DFT results

r2SCAN+rVV10 with HSE06 band edges gives the 2D heterostructure WSSe/HfS2 (remark: this method failed a lab check: barrier for holes) a valence band offset (HfS2 relative to WSSe) of -1.62 eV. HSE06 gives calcium gallate [Fd-3m, #227] a theoretical minimum direct band gap of 4.58 eV and a theoretical band gap including spin-orbit coupling of 4.53 eV.